DFT results

CaF2-type CoSi2 by PBEsol+DMFT -> Sommerfeld coefficient γ 2.553 mJ/(mol K²); vs experiment: Sommerfeld coefficient = 3.69 mJ/(mol K²) (low-temperature specific heat)
Ca2Pd3Sn4 (Cmce) by r2SCAN -> energy above the convex hull 45 meV atom⁻¹, energy of cohesion 3.94 eV per atom, density of states at the Fermi energy 0.40 per eV per atom, unenhanced Sommerfeld coefficient γ 8.55 mJ/(mol K²), ρ_calc 7.37 g cm⁻³, ΔH_f (incl. SOC) -0.655 eV per atom
Pt3CoFe2 (Cmmm, orthorhombic) by r2SCAN -> energy above the convex hull 24 meV atom⁻¹, energy of cohesion 5.47 eV per atom, density of states at the Fermi energy 0.65 per eV per atom, unenhanced Sommerfeld coefficient γ 9.12 mJ/(mol K²), ρ_calc 15.22 g cm⁻³, ΔH_f (incl. SOC) -0.271 eV per atom
Na2SbBr5 (P-1) by a learned potential, harmonic, at constant volume, on a structure that the potential relaxed and DFT didn't -> harmonic heat capacity at 298 K by a learned potential 193.6 J/(mol K)